r²SCAN predicts that Ag<sub>2</sub>SrF<sub>8</sub> (space group I422, No. 97) has a bulk-to-shear modulus ratio of 2.86, a speed of sound (longitudinal) of 3.32 km/s, a transverse sound velocity of 1.62 km/s, an average speed of sound of 1.82 km/s, a T<sub>D</sub> of 215 K and a glass limit of κ<sub>lat</sub> of 0.58 W/(m·K). PET-OMAD-S (machine-learned potential) predicts that Cd<sub>7</sub>STe<sub>6</sub> (space group R3m, No. 160) (+1% biaxial (0001) strain at constant perpendicular cell length) has a ΔE vs. the undeformed cell of 1.823 meV/atom and an avg. in-plane stress (+ = tension) of 0.886 GPa. r²SCAN predicts that Zn<sub>3</sub>CoHf (space group P2<sub>1</sub>/m, No. 11) has an electronic density of states at the Fermi level N(E<sub>F</sub>) of 0.35 per eV per atom. r²SCAN gives SnAl<sub>2</sub>Te (space group I-42d, No. 122) a bulk modulus B of 47 GPa. r²SCAN predicts that GaTi<sub>5</sub>Sb<sub>3</sub> (space group P6<sub>3</sub>/mcm, No. 193) has a Sb 5s PDOS per atom integrated over occupied states of 1.5, a centroid of the occupied Sb 5s PDOS (E<sub>F</sub> = 0) of -10.59 eV, a Sb 5p PDOS per atom integrated over occupied states of 3.6 and a centroid of the occupied Sb 5p PDOS (E<sub>F</sub> = 0) of -4.09 eV. r²SCAN+rVV10 with HSE06 band edges predicts that a Pm<sub>Cd</sub> center in chalcopyrite CdGeAs<sub>2</sub> (remark: 4f levels left out) has a donor level (0/+1) above E<sub>v</sub> of 0.52 eV and a donor level (0/+1) below E<sub>c</sub> of 0.00 eV. rev-vdW-DF2 predicts that ordered ScAs<sub>0.5</sub>Sb<sub>0.5</sub> (space group P4/mmm, No. 123) has a near-Fermi-level density of states (DOS, window half-width ≈ 0.4 eV) of 0.173 states/eV per atom. r²SCAN+rVV10 predicts that Hg<sub>3</sub>As<sub>2</sub> (space group Ia-3, No. 206) (NSP calculation) has a density of 9.44 g/cc, a cohesive energy E<sub>c</sub> of 1.52 eV atom⁻¹ and a DOS at the Fermi level of 0.144 per eV per atom. r²SCAN predicts that ZnRhMg<sub>4</sub> (space group P4/mmm, No. 123) has a density of 4.130 g/cc, a mean NN distance of 2.747 angstrom, a unit cell dimension a of 3.234 angstrom, a c of 10.21 angstrom and an average of the 8 shortest interatomic distances from the Zn site of 2.815 angstrom. r²SCAN predicts that As as a dilute alloying solute in NiSrGe<sub>3</sub> (space group I4mm, No. 107) (remark: it replaces Ge; with a chemical potential of -0.12 eV for the replaced atom) has an enthalpy of solution from the pure element of -0.49 eV. r²SCAN predicts that MoW<sub>6</sub>V (space group Cmmm, No. 65) has an interband contribution to ε<sub>2</sub> at 3 eV of 22 and an interband contribution to ε<sub>2</sub> at 5 eV of 24. r²SCAN gives ordered IrSn<sub>0.5</sub>Ge<sub>0.5</sub> (space group P2<sub>1</sub>/c, No. 14) a plasma frequency of 4.09 eV, a Fermi-surface rms average of v<sub>F</sub> of 5.40 ×10⁵ m/s, a product of resistivity and mean free path of 17.0 ×10⁻¹⁶ Ω m², a minimum plasma energy ħω_p of 3.11 eV, a maximum plasma energy ħω_p of 5.22 eV and a ρ<sub>0λ</sub> along the best axis of 11.4 ×10⁻¹⁶ Ω m². r²SCAN predicts that Ga<sub>3</sub>IrCa<sub>2</sub> (space group R-3m, No. 166) has an absorption cross section per unit volume of a small sphere in water from 400 to 700 nm of 23 μm²/μm³ and an absorption cross section per unit volume of a small sphere in water from 700 to 1350 nm of 4.9 μm²/μm³. r²SCAN gives ScAg<sub>2</sub>F<sub>6</sub> (space group Pnnm, No. 58) a C44 of 12.2 GPa, a C55 of 4.1 GPa and a C66 of 10.2 GPa. r²SCAN+rVV10 predicts that the 1L-SnS<sub>2</sub>/purple plague (111) interface (remark: the sheet didn't stay whole) has a rigid work of separation of 2.58 J/m^2, a vertical distance between the monolayer and the surface of 1.62 angstrom and a contact work function of 4.56 eV. r²SCAN gives Ga<sub>4</sub>Pt<sub>3</sub>PdY<sub>2</sub> (space group P-4m2, No. 115) a ρλ along the worst axis of 40.7 ×10⁻¹⁶ Ω m². r²SCAN gives TiULiSe<sub>4</sub> (space group Imma, No. 74) a formation energy of -1.47 eV atom⁻¹. r²SCAN predicts that Si<sub>Al</sub>–B<sub>Al</sub> in wurtzite AlN has an E(d = 4.37 Å) − E(nearest pair) for q = +1 (lowest found) of 0.01 eV. r²SCAN+rVV10 gives In<sub>3</sub>LaTe<sub>4</sub> (space group R-3m, No. 166) (remark: metallic, and in good metals electrons carry most of the heat) a bulk-to-shear modulus ratio of 2.62, a speed of sound (longitudinal) of 2.95 km/s, a transverse sound velocity of 1.48 km/s, an average speed of sound of 1.66 km/s, a T<sub>D</sub> of 154 K and a glass limit of κ<sub>lat</sub> of 0.32 W/(m·K). r²SCAN gives CaMg3 (space group Cmcm) a V<sub>zz</sub> at the Ca nucleus of 0.86 ×10²¹ V/m², a Ca quadrupolar asymmetry parameter η<sub>Q</sub> of 0.08, a Ca quadrupolar coupling constant C<sub>Q</sub> (absolute value) of 0.844 MHz and a highest nuclear quadrupole resonance frequency of calcium of 0.181 MHz. Measurements on Ta (bcc, Im-3m) find a mean surface energy of 2.8 J/m². r²SCAN gives the β-Ta (110) surface (space group P4<sub>2</sub>/mnm, No. 136) (outermost layer 2 Ta, subsurface 2 Ta and 4 Ta) a surface energy σ of 2.77 J/m^2. r²SCAN+rVV10 gives VS<sub>2</sub>Cl<sub>2</sub> (space group C2/m, No. 12) a V<sub>zz</sub> at the V nucleus of 5.59 ×10²¹ V/m², a V quadrupolar asymmetry parameter η<sub>Q</sub> of 0.06, a V quadrupolar coupling constant C<sub>Q</sub> (absolute value) of 7.03 MHz, a highest nuclear quadrupole resonance frequency of vanadium of 1.51 MHz, a V<sub>zz</sub> at the Cl nucleus of -12.5 ×10²¹ V/m² and a Cl quadrupolar asymmetry parameter η<sub>Q</sub> of 0.84. GGA-PBEsol gives NiPdCo<sub>4</sub> (space group P3m1, No. 156) a formation energy of 0.06 eV atom⁻¹. r²SCAN gives ordered In<sub>0.4</sub>Al<sub>0.6</sub>Sb (space group R-3m, No. 166) a density of 6.004 g/cc, a mean NN distance of 2.890 angstrom, a unit cell dimension a of 4.147 angstrom, a c of 51.23 angstrom and an average of the 6 shortest interatomic distances from the Sb site of 2.944 angstrom. r²SCAN gives CdHf (space group P4/nmm, No. 129) a ρλ along the worst axis of 19.2 ×10⁻¹⁶ Ω m². r²SCAN gives MnAu4Al (space group C2/m) a net magnetic moment μ of 0.00 Bohr magnetons per atom. r²SCAN predicts that Sn<sub>4</sub>Au<sub>3</sub>Ba<sub>2</sub>Sb (space group P-4m2, No. 115) has a Fermi-level density of states g(E<sub>F</sub>) in the presence of SOC of 0.34 per eV per atom. r²SCAN predicts that Ti<sub>2</sub>Cu<sub>2</sub>TlCsSe<sub>6</sub> (space group Pm, No. 6) has an E<sub>onset</sub> (α = 10 μm⁻¹) of 1.302 eV, a spectral reflectance at 589 nm of 35.70 %, a real part of the complex refractive index at 589 nm of 3.251, an absorption index k at 589 nm of 1.467, a real part of the complex refractive index at 193 nm of 1.632 and an absorption index k at 193 nm of 1.533. GGA-PBEsol gives PdAg<sub>2</sub>F<sub>3</sub>Br (space group Amm2, No. 38) an electron effective mass of 0.80 mₑ. r²SCAN+U predicts that BaCoP<sub>2</sub>O<sub>8</sub> (space group R-3, No. 148) has a V<sub>zz</sub> at the Ba nucleus of 14.4 ×10²¹ V/m², a Ba quadrupolar asymmetry parameter η<sub>Q</sub> of 0.00, a Ba quadrupolar coupling constant C<sub>Q</sub> (absolute value) of 82.0 MHz, a highest nuclear quadrupole resonance frequency of barium of 41.0 MHz, a V<sub>zz</sub> at the Co nucleus of 12.2 ×10²¹ V/m² and a Co quadrupolar asymmetry parameter η<sub>Q</sub> of 0.00. r²SCAN gives Ga<sub>2</sub>Cu<sub>2</sub>HfY (space group P-6m2, No. 187) a V<sub>zz</sub> at the Cu nucleus of 2.81 ×10²¹ V/m², a Cu quadrupolar asymmetry parameter η<sub>Q</sub> of 0.00, a Cu quadrupolar coupling constant C<sub>Q</sub> (absolute value) of 15.0 MHz, a highest nuclear quadrupole resonance frequency of copper of 7.48 MHz, a V<sub>zz</sub> at the Ga nucleus of 9.91 ×10²¹ V/m² and a Ga quadrupolar asymmetry parameter η<sub>Q</sub> of 0.00. r²SCAN predicts that Pd<sub>5</sub>LaSb<sub>2</sub> (space group Immm, No. 71) has a calculated band-gap energy (incl. SOC) of 0.00 eV.